First-principles data

Task: estimate the r²SCAN result for tetragonal Zr$_{5}$Se$_{4}$ [I4/m].
Answer: unit cell volume 400.2 Å³, number of atoms in the cell 18 and volume per atom 22.23 Å³

Task: estimate the r²SCAN result for rhombohedral MgCsH$_{3}$ [R$\bar{3}$m].
Answer: cell volume V (hexagonal axes, 45 atoms) 748.3 Å³

Task: estimate the PBE result for rhombohedral ZnMgO$_{2}$ [R3m].
Answer: cell volume (hexagonal axes, 12 atoms) 148.8 Å³

Q: What does TM give for rhombohedral AlTi$_{2}$C [R$\bar{3}$m]?
A: The unit cell volume (hexagonal axes, 12 atoms) is 165.5 Å³ and the volume per atom is 13.79 Å³.

Task: estimate the PBE result for orthorhombic Ti$_{3}$TaSi$_{2}$Ge$_{2}$ [Pmmm].
Answer: cell volume V (Z = 1) 126.1 Å³ and volume per atom 15.76 Å³

Q: What does PBEsol give for fluorite-type CoSi$_{2}$ [Fm$\bar{3}$m]?
A: The unit cell volume is 149.9 Å³ and the number of atoms in the cell is 12.

Task: estimate the r2SCAN+D3(BJ) result for monoclinic TiHfSSe$_{3}$ [Pm].
Answer: cell volume V 137.3 Å³ and number of formula units Z 1

Task: estimate the SevenNet-l3i5 (machine-learned potential) result for hexagonal K$_{4}$Na$_{2}$AsBi [P$\bar{6}$m2].
Answer: cell volume V (Z = 1) 296.4 Å³ and volume per atom 37.05 Å³

Q: What does LAK give for gray Se?
A: The unit-cell volume is 94.06 Å³ and the number of atoms in the cell is 3.

Task: estimate the r²SCAN result for tetragonal Ru$_{5}$MoSc$_{2}$B$_{2}$ [P4/mbm].
Answer: unit cell volume 266.6 Å³ and number of formula units Z 2

Q: What does PBE+D3(BJ) give for W2SeTe3 [P-3m1]?
A: The volume of the conventional unit cell is 275.4 Å³ and the number of formula units Z is 2.

Q: What does PBEsol give for orthorhombic Ni$_{3}$CuSr$_{4}$Ge$_{2}$Si$_{2}$ [Fmm2]?
A: The cell volume V is 1085 Å³ and the number of formula units Z is 4.

Q: What does PBEsol give for rhombohedral Al$_{4}$NiYGe$_{2}$ [R$\bar{3}$m]?
A: The cell volume (hexagonal axes) is 436.6 Å³, the number of atoms in the cell is 24 and the volume per atom is 18.19 Å³.

Task: estimate the PBE result for monoclinic Al$_{3}$LuO$_{6}$ [Cm].
Answer: unit cell volume (Z = 2) 220.7 Å³

Task: estimate the PBEsol result for hexagonal CoHgS$_{2}$ [P6$_{3}$/mmc].
Answer: cell volume (Z = 2) 141.5 Å³

Task: estimate the r2SCAN+D3(BJ) result for triclinic C$_{14}$H$_{4}$O$_{12}$ [P$\bar{1}$].
Answer: unit cell volume 306.3 Å³, number of formula units Z 1 and volume per atom 10.21 Å³